DFT results

- Au2CuPd2Sn in R3m, No. 160: DFT (PBEsol) mean atomic volume 16.9 Å³ per atom